Calculated properties

Within PBEsol, cubic Fe11Si5 (Pm-3m, #221) is found to have a unit-cell volume of 166.5 Å³ and a number of formula units Z of 1.

Within PET-OMat-S (machine-learned potential), SrPtCuZn (R3m) is found to have a unit-cell volume (hexagonal axes) of 265.4 Å³ and a number of atoms in the cell of 12.

Within MACE-MPA-0 (machine-learned potential), rhombohedral GaAl6As6Bi (R3m, #160) is found to have a unit-cell volume (hexagonal axes, Z = 3) of 1030 Å³.

Within PBEsol, rhombohedral Sc2GeSe (R-3m, #166) is found to have a unit-cell volume (hexagonal axes) of 240.7 Å³ and a number of formula units Z of 3.

cubic TiTaWRe (F-43m, #216) was studied in r2SCAN, where its unit-cell volume equals 254.9 Å³ and its number of atoms in the cell equals 16.

CuGaSeS (I212121) was studied in PET-MAD-S 1.6 (machine-learned potential), where its unit-cell volume equals 322.8 Å³, its number of formula units Z equals 4 and its volume per atom equals 20.18 Å³.

orthorhombic Zr3Mn4Si4 (Immm, #71) was studied in r2SCAN, where its unit-cell volume equals 343.4 Å³, its number of formula units Z equals 2 and its volume per atom equals 15.61 Å³.

rhombohedral AlSbO3 (R-3, #148) was studied in r2SCAN, where its unit-cell volume (hexagonal axes) equals 446.1 Å³, its number of formula units Z equals 6 and its volume per atom equals 14.87 Å³.

Ga4N3As (P3m1) was studied in r2SCAN, where its unit-cell volume equals 110.3 Å³ and its number of formula units Z equals 1.

trigonal CaCdNi5Zn5 (P3m1, #156) was studied in RPBE, where its unit-cell volume equals 182.8 Å³ and its number of formula units Z equals 1.

cubic PtSbAs (P213, #198) was studied in SevenNet-l3i5 (machine-learned potential), where its unit-cell volume (Z = 4) equals 251.5 Å³.

Within SevenNet-l3i5 (machine-learned potential), tetragonal ordered SnS0.25Se0.25Te0.5 (P4/mmm, #123) is found to have a unit-cell volume (8 atoms) of 236.3 Å³ and a volume per atom of 29.54 Å³.

tetragonal GdRu2Si2 (I4/mmm, #139) was studied in r2SCAN, where its unit-cell volume equals 167.4 Å³ and its number of formula units Z equals 2.

rhombohedral Hf5Ga2C3 (R-3m, #166) was studied in r2SCAN, where its unit-cell volume (hexagonal axes, 30 atoms) equals 464.7 Å³.

Within r2SCAN, Li2AcInSe4 (P3121) is found to have a unit-cell volume (Z = 3) of 644.2 Å³ and a volume per atom of 26.84 Å³.

hcp Mg (P63/mmc, #194) was studied in MEAM (force field), where its unit-cell volume equals 46.35 Å³, its number of atoms in the cell equals 2 and its volume per atom equals 23.17 Å³.

Within PET-OMat-S (machine-learned potential), Mn3Ni9Ga4 (P4/mmm) is found to have a unit-cell volume of 190.2 Å³ and a number of formula units Z of 1.

orthorhombic Sc5Sn2Si2 (Cmce, #64) was studied in r2SCAN, where its unit-cell volume equals 771.8 Å³ and its number of atoms in the cell equals 36.

monoclinic Y2Mn7O10 (C2/m, #12) was studied in r2SCAN+U, where its unit-cell volume equals 475.8 Å³, its number of atoms in the cell equals 38 and its volume per atom equals 12.52 Å³.

orthorhombic Ti5Pb (Cmmm, #65) was studied in LDA, where its unit-cell volume equals 204.4 Å³ and its number of atoms in the cell equals 12.

Within SevenNet-l3i5 (machine-learned potential), monoclinic Y6AsBi2Sb3 (C2, #5) is found to have a unit-cell volume of 714.6 Å³, a number of formula units Z of 2 and a volume per atom of 29.77 Å³.

Within SCAN, La3PbC (Pm-3m) is found to have a unit-cell volume (5 atoms) of 142.8 Å³.

Within r2SCAN+rVV10, orthorhombic Ba2Sr2BiSbTe (I212121, #24) is found to have a unit-cell volume of 1077 Å³, a number of formula units Z of 4 and a volume per atom of 38.47 Å³.

Within PET-OMat-S (machine-learned potential), trigonal ordered Ge0.875Sn0.125 (P3m1, #156) is found to have a unit-cell volume (8 atoms) of 204.1 Å³.